(100)-oriented Hg3SSe2 surface (space group Cmc2_1, orthorhombic), 6.4 Å film by hybrid DFT (HSE06) -> surface electron affinity 4.24 eV